Calculated properties

r²SCAN+rVV10 run on C₁₂H₈FeMoN₂O₄ (space group #11) finished: second-order elastic constant C11 = 43.1 GPa, second-order elastic constant C12 = 9.6 GPa, second-order elastic constant C13 = 18.8 GPa, second-order elastic constant C22 = 43.5 GPa, second-order elastic constant C23 = 8.0 GPa, second-order elastic constant C33 = 38.2 GPa
r²SCAN run on CaInNi (space group #12) finished: Ca 3d projected DOS at the Fermi level (states/eV per Ca atom) = 0.24, Ni 3d projected DOS at the Fermi level (states/eV per Ni atom) = 0.59, In 5s projected DOS at the Fermi level (states/eV per In atom) = 0.052, In 5p projected DOS at the Fermi level (states/eV per In atom) = 0.43
HSE run on NbNi₂ (space group #63), +1.6% biaxial strain in the (001) plane, other dimensions held (remark: doubtful) finished: softest optical mode frequency at q = 0 (negative if unstable) = 22.51 cm^-1
GGA-PBEsol run on L12 Pd₃Ti, +1% biaxial strain in the (001) plane finished: softest optical mode frequency at q = 0 (negative if unstable) = 134.9 cm^-1
r²SCAN+U run on MnTiF6 (space group R-3) finished: effective mass of holes in the a–b plane = 9.0 m_0
HSE06 + SOC run on CaCuTe₃Y (space group #11), holes finished: thermoelectric power at room temperature and a carrier density of 1e+18 cm⁻³ = 446 uV/K, thermoelectric power at room temperature and a carrier density of 1e+19 cm⁻³ = 256 uV/K, thermoelectric power at room temperature and a carrier density of 1e+20 cm⁻³ = 114 uV/K, thermoelectric power at room temperature and a carrier density of 1e+21 cm⁻³ = 25 uV/K
HLE17 run on ordered Sc₀.₅Ga₀.₅N (space group #156), -1.5% uniaxial strain along [1-100] finished: theoretical band gap = 2.7 eV
r²SCAN + SOC run on Ag₂BInS₄ (space group #82) finished: thermopower of the undoped material at 900 K assuming DOS-proportional scattering = -783 uV/K
r²SCAN+rVV10 run on Sc₂Se₄Sr (space group #62) finished: band gap pressure coefficient = -40.0 meV/GPa, theoretical bandgap volume deformation potential α_V = 2.61 eV, theoretical direct-gap volume deformation potential a_V = 2.61 eV, bulk modulus (K) = 65.2 GPa
HSE06 + SOC run on Co₄CuGaS₈ (space group #216), electrons finished: thermoelectric power at 600 K and a carrier density of 1e+18 cm⁻³ = -737 uV/K, thermoelectric power at 600 K and a carrier density of 1e+19 cm⁻³ = -539 uV/K, thermoelectric power at 600 K and a carrier density of 1e+20 cm⁻³ = -342 uV/K, thermoelectric power at 600 K and a carrier density of 1e+21 cm⁻³ = -157 uV/K
r²SCAN run on Hf6ZnIn5 (space group Cmmm) finished: 5p-projected electron count per In site in the occupied bands = 2.4, occupied In 5p band center relative to the Fermi level = -3.10 eV
r²SCAN shifted to the HSE06 gap run on Sr2BN2Br (space group R-3m) finished: ordinary refractive index at 589 nm = 1.84, index of refraction for c-polarized light (589 nm) = 1.97